## Ti₂RhAu₆ (C2/m)
r2SCAN results
N(E_F): 0.47 per eV per atom

## AgCu₃In₄Te₈ (P1)
r2SCAN+rVV10 and r2SCAN results
remark: signs depend on the cell's orientation
d21 coefficient: 0.0 pC/N
d22 coefficient: 0.0 pC/N
d23 coefficient: 0.1 pC/N
d24 coefficient: 0.0 pC/N
d25 coefficient: -1.3 pC/N
d26 coefficient: 1.2 pC/N

## Al₃O₃N (Pnma)
r2SCAN results
first-order pressure coefficient of the electronic gap: 40.9 meV/GPa
calculated bandgap volume deformation potential α_V: -9.60 eV
calculated V(∂E_g^dir/∂V): -9.60 eV
modulus of hydrostatic compression: 235 GPa

## NaScVBr6 (P-31c)
HSE06 results
calculated band gap: 3.1 eV

## Nb₂PN (P6₃/mmc)
vdW-DF-cx results
DOS within ~0.4 eV of E_F: 0.551 states/eV per atom

## film of bismuth germanate (100) on lithium chloride (100)
r2SCAN+rVV10 results
work of interfacial separation: 0.42 J/m2
minimum interfacial distance: 1.84 Å
interface dipole potential step ΔV: 0.11 eV

## film of ruthenium diphosphide (101) on tetragonal hafnium oxide (001)
r2SCAN+rVV10 results
work of interfacial separation: 1.24 J/m2
minimum interfacial distance: 1.70 Å
interface dipole potential step ΔV: 0.437 eV

## Rb4PuO4 (C2/m)
r2SCAN+rVV10 results
Rb 4p PDOS per atom integrated over occupied states: 5.9
occupied Rb 4p band center relative to the Fermi level: -12.52 eV
Pu 6d PDOS per atom integrated over occupied states: 1.5
occupied Pu 6d band center relative to the Fermi level: -4.47 eV
Pu 5f PDOS per atom integrated over occupied states: 4.8
occupied Pu 5f band center relative to the Fermi level: -2.45 eV

## LiReBr₆ (C2/m)
r2SCAN+rVV10 results
DOS(E_F) (with SOC): 0.32 per eV per atom

## silver(I) nitrite (Imm2), free holes
r2SCAN+SOC results
remark: The undoped crystal's own electrons and holes change the coefficient by 10 μV/K or more up to 10¹⁸ per cm³ at 900 K, and the second set's often at heavier doping and lower temperature too. Those values hang on the gap, and on giving electrons and holes the same relaxation time. r2SCAN usually makes a gap too narrow. HSE06 gives these bands a gap of 2.65 eV
thermoelectric power (TEP) at 900 K with doping of 1e+18 per cubic centimetre: 775 μV K⁻¹
thermoelectric power (TEP) at 900 K with doping of 1e+19 per cubic centimetre: 614 μV K⁻¹
thermoelectric power (TEP) at 900 K with doping of 1e+20 per cubic centimetre: 417 μV K⁻¹
thermoelectric power (TEP) at 900 K with doping of 1e+21 per cubic centimetre: 227 μV K⁻¹

## Na₂CdSi₂O₆ (Pmn2₁)
r2SCAN results
formation energy: -2.5 eV atom⁻¹

## Cr₅Te₂Se₆ (C2/m)
r2SCAN results
Te-site V_zz: -9.32 ×10²¹ V/m²
EFG asymmetry (Te): 0.83

## rhombohedral barium metatitanate, +0.5% [11-20] uniaxial strain
GW (G0W0 from HSE06) results
calculated band gap: 4.2 eV
experimental value: BaTiO3 (P4mm): band gap 3.3 eV (n-type)

## NiMn₅O₄(BO₃)₂ (Pmc2₁)
r2SCAN+U results
formation energy: -2.1 eV atom⁻¹

## RbTlS (P3m1)
r2SCAN+rVV10 results
formation energy: -0.8 eV atom⁻¹

## Zr₄PdAg (P4/mmm)
r2SCAN results
CIELAB lightness: 82
CIE a*: 3
CIELAB b*: -1
chroma C*: 3